Mg₃SbAsP₄ (P4̄3m, cubic) by DFT (PBEsol) → volume of the unit cell (9 atoms) 214.5 Å³